DFT results

Formula, Symmetry, Method, Result
hafnium titanate (HfTiO4), "P2_12_12, no. 18", r2SCAN, a-axis electron effective mass 2.8 m0; effective electron mass in the b direction 7.7 m0; electron effective mass along [001] 23 m0
Bi2YO4I, "P4/mmm, no. 123", r2SCAN, electron eff. mass (ab plane) 0.19 m0; electron effective mass along [001] 0.49 m0